## ordered CdSe0.5S0.5 in I-42d, carriers: both
a model fitted to full electron-phonon transport (PBEsol, on bands fitted to HSE06's, with spin-orbit coupling) results
highest direction-averaged hole power factor (PF), modeled by a fit to full matrix elements: 9.3 μW/(cm K²)

## zinc-blende GaP in F-43m
a model fitted to full electron-phonon transport (PBEsol, on bands fitted to HSE06's, with spin-orbit coupling) results
highest direction-averaged hole power factor (PF), modeled by a fit to full matrix elements: 27 μW/(cm K²)

## cubic CdSe in F-43m
a model fitted to full electron-phonon transport (PBEsol, on bands fitted to HSE06's, with spin-orbit coupling) results
highest direction-averaged hole power factor (PF), modeled by a fit to full matrix elements: 11 μW/(cm K²)